Within r²SCAN, ScMo6S8 (P1) is found to have a C44 of 47.0 GPa, a C55 of 22.1 GPa, a C66 of 11.1 GPa, a C15 of 4.5 GPa and a C16 of 2.3 GPa.

Within r2SCAN+D3(BJ), a sheet of Pt3PdSe8 (R-3m) (1 layer) is found to have an energy of cleavage of 0.39 J/m2.

An oxygen vacancy defect (Vac(O)) in NaTa3O8 (Ibam) (site 16k at 0.19 0.36 0.3) was studied in DD-RSH-CAM (remark: further charges may be stable), where its charge-state transition level (1+/2+) referenced to the VBM equals 4.41 eV and its charge-state transition level (1+/2+) under the CBM equals 0.81 eV.

Within HSE06 with spin–orbit coupling, SrMg5Bi4 (P-3m1) is found to have a Seebeck coefficient at zero doping and T = 600 K of -85 uV/K and a Seebeck coefficient at zero doping and T = 900 K of -80 uV/K.

cubic lanthanum aluminate (110)/barium tungstate (101) was studied in r2SCAN+rVV10, where its work of separation equals 0.83 J/m2, its minimum distance across the interface d_min equals 2.06 Å and its interfacial dipole equals 3.11 eV.

InGeS3 (C2/m) was studied in r2SCAN and r2SCAN+rVV10, where its maximum polar-mode LO frequency ωLO equals 414 1/cm.

Within r²SCAN, cubic TiC is found to have a ρ(300 K) of 12.0 μΩ-cm. Measurements on it find a resistivity of 52.5 μΩ cm (cubic).

Within r²SCAN, Fe2AlB2 (P4/mbm) is found to have an average Bader volume of Fe of 10.6 Å³, an average Bader volume of Al of 4.1 Å³ and an average Bader volume of B of 9.4 Å³.